Computed values

compound & space group & method & result \\
\hline
KLiO$_{4}$Pu$_{2}$ & #63 & r2SCAN & conventional cell volume 497.6 Å³; number of formula units Z 4 \\
Cs$_{3}$I$_{6}$Sc & #225 & PBE & conventional cell volume (Z = 4) 2225 Å³; volume per atom 55.62 Å³ \\
CsInO2 & R-3m & r2SCAN & conventional cell volume (hexagonal axes, Z = 3) 203.9 Å³ \\
Hf2ZrB6 & P6/mmm & r2SCAN & conventional cell volume 90.18 Å³; number of formula units Z 1 \\
Al$_{9}$Cu$_{4}$La$_{11}$ & #65 & r2SCAN & conventional cell volume 1217 Å³; number of atoms in the cell 48 \\
AcSSeTl & #160 & r2SCAN+rVV10 & conventional cell volume (hexagonal axes) 387.6 Å³; number of atoms in the cell 12 \\
As$_{4}$GeMg$_{2}$Sn & #82 & PET-MAD-S 1.6 (machine-learned potential) & conventional cell volume 420.4 Å³; number of formula units Z 2 \\
RuIrO4 & I41md & MACE-MPA-0 (machine-learned potential) & conventional cell volume 264.4 Å³; number of formula units Z 4; volume per atom 11.02 Å³ \\
Ni$_{4}$TaTi & #123 & r2SCAN & conventional cell volume (6 atoms) 75.42 Å³ \\
rock-salt zinc(II) oxide & #225 & SevenNet-l3i5 (machine-learned potential) & conventional cell volume 81.63 Å³; number of formula units Z 4; volume per atom 10.20 Å³ \\
MoTaW & #38 & r2SCAN & conventional cell volume (12 atoms) 196.7 Å³ \\
Ge$_{2}$Hf$_{2}$MoTa & #26 & PET-OMat-S (machine-learned potential) & conventional cell volume (12 atoms) 213.4 Å³; volume per atom 17.78 Å³ \\
CdZn3O4 & P3m1 & PET-OMAD-S (machine-learned potential) & conventional cell volume 102.2 Å³; number of atoms in the cell 8 \\
BiLaO$_{6}$Ti$_{2}$ & #107 & r2SCAN & conventional cell volume 314.9 Å³; number of formula units Z 2 \\
manganese metal (Mn) & #225 & LDA & conventional cell volume 40.32 Å³; number of atoms in the cell 4 \\
trigonal RbCeMgCl$_6$ & P$\bar{3}$1c & r2SCAN+U & conventional cell volume 591.8 Å³; number of atoms in the cell 18 \\
zinc metasilicate (ZnSiO$_{3}$) & #161 & BLYP+D3(BJ) & conventional cell volume (hexagonal axes, Z = 6) 258.3 Å³ \\
AlCoIrTa & #99 & MS-B86bl & conventional cell volume 54.43 Å³; number of atoms in the cell 4; volume per atom 13.61 Å³ \\
Eu$_{3}$SnTe$_{5}$Zn & #160 & PET-OMat-S (machine-learned potential) & conventional cell volume (hexagonal axes, 30 atoms) 981.7 Å³ \\
CaP$_{2}$Zn$_{2}$ & #164 & PBEsol & conventional cell volume 92.68 Å³; number of atoms in the cell 5; volume per atom 18.54 Å³ \\
BAlNP & P3m1 & PBEsol & conventional cell volume 91.55 Å³; number of formula units Z 2 \\
AlB$_{5}$N$_{6}$ & #189 & GFN1-xTB (tight binding) & conventional cell volume (Z = 1) 122.8 Å³ \\
Be3P2 & Ia-3 & r2SCANh & conventional cell volume (80 atoms) 1058 Å³; volume per atom 13.22 Å³ \\
Ti2MoNbC4 & P4mm & PBEsol & conventional cell volume (Z = 1) 81.96 Å³ \\